Computed values

hexagonal GeNb₃O₆ [P6₃/mcm], (0001) facet, half a layer of Ge termination above 3 O by r2SCAN meta-GGA → WF 4.78 eV
CsCl-type LaCd [Pm3̄m], (100) facet, half a layer of Cd termination above La by r2SCAN meta-GGA → WF 3.63 eV
tetragonal YAu₂Si₂ [I4/mmm], (101) facet, Y termination above Au by r2SCAN meta-GGA → WF 2.84 eV
orthorhombic AgPdRhO₄ [Imma], (110) facet, Ag termination above 2 O by r2SCAN meta-GGA → WF 4.58 eV
monoclinic La₂IrAgZn [P2₁/m], (100) facet, Zn termination above Ag by r2SCAN meta-GGA → WF 3.49 eV
orthorhombic Cu₇Ag [Pmmm], (001) facet, Cu termination above Cu, Cu, Cu, Cu, Cu and Cu by r2SCAN meta-GGA → WF 4.41 eV
NbCuGaAl [Pmmm], (101) surface by r2SCAN meta-GGA → WF 4.32 eV
hexagonal Ni₃Cu [P6̄m2], (101̄1) facet, Ni termination above Ni and Cu by r2SCAN meta-GGA → WF 4.70 eV
hexagonal LaMg₄Cu [P6̄2m], (0001) facet, 3 Mg termination above LaMgCu by r2SCAN meta-GGA → WF 3.57 eV
monoclinic LaY₅Sb₆ [C2/m], (131) facet, LaY₅Sb₆ termination above LaY₅Sb₆ by r²SCAN+rVV10 → WF 4.06 eV
CaZn9Si2 [I41/amd], (101) surface by r2SCAN meta-GGA → WF 4.51 eV
tetragonal LuCo₂Ge₂ [I4/mmm], (001) facet, half a layer of Lu termination above Ge by r2SCAN meta-GGA → WF 3.12 eV
Ti5NbO12 [C2/m], (11-1) surface, ending in 3 O over Ti2Nb by r2SCAN meta-GGA → WF 4.90 eV
orthorhombic La₃Ru [Pnma], (010) facet by r2SCAN meta-GGA → WF 2.62 eV
Nb5W4 [I4/mmm], (110) surface by r2SCAN meta-GGA → WF 4.64 eV
cubic TiW₂Co [Fm3̄m], (221) facet by DFT (PBEsol) → WF 4.17 eV
tetragonal BaGdCo₂O₅ [P4/mmm], (100) facet, BaGdO₂ termination above Co₂O₃ by r2SCAN meta-GGA → WF 2.27 eV
tetragonal RhPt₂ [I4/mmm], (102) facet by r²SCAN+rVV10 → WF 5.34 eV
orthorhombic ScPd₂Sn₂ [Pmmn], (010) facet, ScPd₂Sn₂ termination above ScPd₂Sn₂ by r2SCAN meta-GGA → WF 4.06 eV
B20 MnSi [P213], (110) surface by r²SCAN+rVV10 → WF 4.98 eV
NiSbS [P213], (210) surface, ending in 2 S over Ni by r2SCAN meta-GGA → WF 4.89 eV
ThCr2Si2-type BaNi₂As₂, (001) facet, half a layer of Ba termination above As by r2SCAN meta-GGA → WF 1.18 eV
AuCu3-type YIn₃, (111) facet by r2SCAN meta-GGA → WF 4.00 eV
CsNi2F6 [Fd-3m], (110) surface, ending in 2 F over Ni by r2SCAN meta-GGA → WF 8.03 eV